Computed values

NaEuMo2O8 in No. 82
functional: DFT (r2SCAN)
remark: the magnetic order is undecided
net moment: 6.0 μB per formula unit

Co3Ir in P63/mmc
functional: DFT (PBE)
magnetic moment per formula unit: 4.94 μB

MnCo3Pd in No. 44
functional: SCAN+rVV10
remark: doubtful: the result may owe much to the strain of another method's geometry; another spin order may be lower
magnetic moment: 9.01 μB/formula unit

SrNi4Ga8 in No. 139
functional: DFT (PBE)
net magnetic moment per formula unit: 0.00 μB

TiV2O3 in No. 164
functional: DFT (r2SCAN)
magnetic moment: 0.00 μB/formula unit

Ti2In2N in No. 164
functional: DFT (r2SCAN)
net moment: 0.00 μB/formula unit

Ir8FeCo in No. 65
functional: OFR2
remark: another spin order may be lower
magnetic moment per formula unit: 4.28 μB

CuHg3Se4 in I-42m
functional: DFT (PBEsol)
net magnetic moment: 0.00 μB/formula unit

Rb2PuF6 in No. 164
functional: DFT (r2SCAN)
magnetic moment: 4.00 μB per formula unit

C6H8MnO4S2 in P21212
functional: r2SCAN+rVV10
total magnetic moment: 0.00 μB per formula unit

OsB4 in No. 137
functional: DFT (r2SCAN)
total spin moment per formula unit: 0.00 μB

NiInTiS3 in No. 11
functional: DFT (r2SCAN)
net magnetic moment: 0.00 μB/formula unit

CH3OSCl in No. 14
functional: r2SCAN+D4
magnetic moment: 0.00 μB/formula unit

MnNi5 in No. 189
functional: DFT (r2SCAN)
net moment per formula unit: 7.01 μB

Fe2Pt7 in No. 162
functional: DFT (LDA)
net magnetic moment: 8.09 μB/formula unit

AgMnSe2 in No. 164
functional: r2SCAN+rVV10
total magnetic moment per formula unit: 4.0 μB

MnTaNbO6 in No. 102
functional: SCAN
remark: other calculations of this phase find no net moment
net moment: 5.00 μB/formula unit

KNp2Se6 in Immm
functional: DFT (PBEsol)
remark: another spin order may be lower
net moment: 6.27 μB per formula unit

V3GaC in No. 221
functional: r2SCAN+SOC
remark: another spin order may be lower
net magnetic moment per formula unit: 3.08 μB

IrSbSe in No. 31
functional: r2SCAN+rVV10
magnetic moment: 0.00 μB/formula unit

Ba2CeN2 in No. 129
functional: r2SCAN+rVV10
net moment per formula unit: 0.00 μB

NH4BF4 in No. 81
functional: r2SCAN+rVV10
net magnetic moment per formula unit: 0.00 μB

CsCl-type ScPd
functional: DFT (r2SCAN)
total magnetic moment: 0.00 μB per formula unit

InTe2 in No. 63
functional: r2SCAN+rVV10
net moment: 0.00 μB/formula unit